Calculated properties

SrCaFeGeO<sub>6</sub> in I-4m2, no. 119 by PBEsol -> volume of the conventional unit cell 216.3 Å³, number of atoms in the cell 20
Mn-Fe-Rh compound Mn<sub>5</sub>Fe<sub>4</sub>Rh in P4/mmm, no. 123 by PET-OMat-S (machine-learned potential) -> volume of the conventional unit cell 116.4 Å³, number of formula units Z 1
HfCrC<sub>2</sub> (hafnium chromium carbide) in R-3m, no. 166 by PBE -> volume of the conventional unit cell (hexagonal axes, 12 atoms) 126.9 Å³
MgCu2-type ZrW<sub>2</sub> by PBE -> volume of the conventional unit cell 448.6 Å³, number of formula units Z 8
Ag-Ni-Sn compound Ag<sub>2</sub>NiSn in P4/nmm, no. 129 by PBE -> volume of the conventional unit cell 137.0 Å³, number of formula units Z 2
Ba<sub>2</sub>ZrNbO<sub>6</sub> (barium zirconium niobium oxide) in Fm-3m, no. 225 by r2SCAN -> volume of the conventional unit cell (Z = 4) 572.4 Å³
YNbSi<sub>2</sub> (yttrium niobium silicide) in Pmc2<sub>1</sub>, no. 26 by PET-OMAD-S (machine-learned potential) -> volume of the conventional unit cell (8 atoms) 141.1 Å³
HfTa<sub>3</sub>Si<sub>4</sub> (hafnium tantalum silicide) in Pmm2, no. 25 by MACE-MPA-0 (machine-learned potential) -> volume of the conventional unit cell 129.8 Å³, number of formula units Z 1
Na<sub>2</sub>Mn<sub>2</sub>Se<sub>3</sub> (sodium manganese selenide) in C2/c, no. 15 by r2SCAN -> volume of the conventional unit cell (Z = 8) 1357 Å³
LiInRuH6 in P312 by r2SCAN+D3(BJ)-ATM -> volume of the conventional unit cell (9 atoms) 87.22 Å³
AsS<sub>2</sub> in R-3m, no. 166 by LDA -> volume of the conventional unit cell (hexagonal axes, 18 atoms) 344.5 Å³
YbSnWO<sub>6</sub> (ytterbium tin tungsten oxide) in P4mm, no. 99 by r2SCAN -> volume of the conventional unit cell 120.6 Å³, number of formula units Z 1
CuTiS<sub>2</sub> (copper titanium sulfide) in P-3m1, no. 164 by PBE -> volume of the conventional unit cell (Z = 1) 61.40 Å³
K<sub>4</sub>PdTeSe<sub>4</sub> in Pmmm, no. 47 by r2SCAN+rVV10 -> volume of the conventional unit cell (10 atoms) 285.3 Å³
Bi2SSeTe in R3m by PET-OMat-S+D3(BJ) (machine-learned potential) -> volume of the conventional unit cell (hexagonal axes) 435.1 Å³, number of atoms in the cell 15, volume per atom 29.01 Å³
defect chalcopyrite CdAl2Te4 in I-4 by PBEsol -> volume of the conventional unit cell (14 atoms) 444.4 Å³